formula	symmetry	theory	result
LiScAs2O7	C2	PET-OMAD-S (machine-learned potential)	cell volume V (Z = 2) 278.1 Å³; volume per atom 12.64 Å³
PdVSe4	P63/mmc	r2SCAN meta-GGA	conventional cell volume (Z = 2) 256.2 Å³
MgInAlS4	I-4	r2SCAN+rVV10	volume of the conventional unit cell 330.8 Å³; number of atoms in the cell 14
Zn3SSe2	P3m1	r2SCAN meta-GGA	unit cell volume (Z = 2) 259.7 Å³
TiNiGe	Pnma	PET-OMat-S+D3(BJ) (machine-learned potential)	volume of the unit cell 161.5 Å³; number of formula units Z 4
MgNiO2	C2/m	r2SCAN meta-GGA	cell volume V 365.6 Å³; number of formula units Z 10
Hf3ZrGe2Si6	C2	PET-OMat-S (machine-learned potential)	volume of the unit cell 403.2 Å³; number of formula units Z 2
HfTa2W3	Cmm2	DFT-LDA	conventional cell volume (12 atoms) 200.3 Å³
Zn	R-3m	PBE+D3	conventional cell volume (hexagonal axes, 3 atoms) 44.76 Å³; volume per atom 14.92 Å³
zinc-blende ZnS	F-43m	DFT (PBEsol)	volume of the conventional unit cell 153.8 Å³; number of atoms in the cell 8
TlLaSnBr6	P-31c	r2SCAN+rVV10	volume of the unit cell 685.3 Å³; number of atoms in the cell 18; volume per atom 38.07 Å³
LiTaPtZn	F-43m	DFT (PBEsol)	unit cell volume 227.2 Å³; number of atoms in the cell 16; volume per atom 14.20 Å³
Ca2Cu4Si3P	P4mm	r2SCAN meta-GGA	unit cell volume 158.3 Å³; number of formula units Z 1
Hg4AgAl3	P4/mmm	DFT (PBEsol)	unit cell volume (8 atoms) 155.0 Å³
Hg3MgS2Se2	Cmm2	PET-MAD-S 1.6 (machine-learned potential)	cell volume 432.6 Å³; number of formula units Z 2
BaZrS3	I4/mcm	DFT (PBEsol)	volume of the conventional unit cell (20 atoms) 483.2 Å³